First-principles data

At the r²SCAN+rVV10 level, Mg2Ge5ZnO8 (P4mm, no. 99) shows a cell volume (16 atoms) of 217.8 Å³ and a volume per atom of 13.61 Å³.

According to PET-OMat-S (machine-learned potential), Be2Ru (P6_3/mmc, no. 194) has a cell volume of 114.6 Å³, a number of formula units Z of 4 and a volume per atom of 9.551 Å³.

At the DFT-r2SCAN level, Cs3RhF6 (C2/m) shows a cell volume of 426.2 Å³ and a number of formula units Z of 2.

At the DFT-r2SCAN level, ScHf2Pd3 (P4/mmm, no. 123) shows a cell volume of 109.1 Å³ and a number of formula units Z of 1.

According to DFT-HSE06, Cu2ZrS3 (C2/m, no. 12) has a cell volume (Z = 4) of 461.2 Å³ and a volume per atom of 19.22 Å³.

At the optB86b-vdW level, La4Ir2Se (R-3m, no. 166) shows a cell volume (hexagonal axes) of 621.8 Å³ and a number of atoms in the cell of 21.

According to DFT-PBEsol, HfZrPt12Ag2 (I4/mmm) has a cell volume of 498.1 Å³ and a number of formula units Z of 2.

According to r²SCAN+rVV10, Sr6RhBi2 (P2_1/c, no. 14) has a cell volume of 712.8 Å³ and a number of atoms in the cell of 18.

According to DFT (LDA), BaGa2Se2Te2 (Cccm, no. 66) has a cell volume (28 atoms) of 848.5 Å³ and a volume per atom of 30.30 Å³.

According to DFT-HSE06, PbNb2O6 (C2/m) has a cell volume of 267.5 Å³ and a number of formula units Z of 2.

At the DFT-PBEsol level, Al2B3As5 (R3m) shows a cell volume (hexagonal axes) of 513.1 Å³ and a number of atoms in the cell of 30.

At the rVV10 level, LuAlBr6 (C2, no. 5) shows a cell volume of 484.2 Å³, a number of atoms in the cell of 16 and a volume per atom of 30.26 Å³.

At the DFT-r2SCAN level, Rb2MgZn2Si2H10 (C2/c, no. 15) shows a cell volume (Z = 4) of 1061 Å³.

According to DFT-r2SCAN, RbNaCdO2 (C2/m, no. 12) has a cell volume (Z = 4) of 355.5 Å³ and a volume per atom of 17.77 Å³.

According to PET-OMat-S (machine-learned potential), BeHgZnTe3 (Imm2, no. 44) has a cell volume (Z = 2) of 351.8 Å³ and a volume per atom of 29.32 Å³.

At the DFT-PBEsol level, MgLaNS (Pmc2_1, no. 26) shows a cell volume of 154.6 Å³ and a number of formula units Z of 2.

At the DFT-PBEsol level, Mg3ZnS2Se2 (P3m1, no. 156) shows a cell volume of 187.0 Å³ and a number of formula units Z of 1.

According to r²SCAN+rVV10, Ba2GeI6 (P31m, no. 157) has a cell volume of 351.2 Å³ and a number of formula units Z of 1.

According to r²SCAN+rVV10, KGeSb (R-3m, no. 166) has a cell volume (hexagonal axes) of 567.5 Å³ and a number of formula units Z of 6.

According to PBE0-1/3, Ag2ZnPbSe4 (I-4) has a cell volume of 432.6 Å³, a number of atoms in the cell of 16 and a volume per atom of 27.04 Å³.

At the MACE-MPA-0 (machine-learned potential) level, Zr2MnRh (Immm, no. 71) shows a cell volume of 551.2 Å³ and a number of formula units Z of 8.

According to BEEF-vdW, Cu2SnSb (R-3m, no. 166) has a cell volume (hexagonal axes, 12 atoms) of 249.0 Å³.

At the DFT (LDA) level, BaAuIn2Ge (I4mm, no. 107) shows a cell volume of 243.1 Å³ and a number of formula units Z of 2.

According to r²SCAN+rVV10, scandium(III) fluoride (ScF3) (P6_3/mmc, no. 194) has a cell volume (Z = 2) of 121.3 Å³.

According to DFT-r2SCAN, K2AgAuTe2 (C2/m, no. 12) has a cell volume (Z = 2) of 454.8 Å³.

At the GFN1-xTB (tight binding) level, Si5C (P3m1) shows a cell volume of 109.8 Å³, a number of formula units Z of 1 and a volume per atom of 18.31 Å³.

At the optPBE-vdW level, ZrRu (Cmcm, no. 63) shows a cell volume of 287.2 Å³, a number of atoms in the cell of 16 and a volume per atom of 17.95 Å³.

At the DFT-PBEsol level, epsilon-titanium(II) hydride (I4/mmm, no. 139) shows a cell volume (6 atoms) of 41.75 Å³ and a volume per atom of 6.958 Å³.

According to DFT-PBEsol, Ti2CdN (Cmcm) has a cell volume of 220.2 Å³ and a number of atoms in the cell of 16.

At the DFT-r2SCAN level, VNb (Imma, no. 74) shows a cell volume of 125.5 Å³ and a number of atoms in the cell of 8.

According to r²SCAN+rVV10, Li2Ag4Te3 (P-3m1, no. 164) has a cell volume of 214.9 Å³ and a number of atoms in the cell of 9.

At the r²SCAN+rVV10 level, Zn4Sb2Te3 (P-4m2, no. 115) shows a cell volume of 1073 Å³ and a number of formula units Z of 4.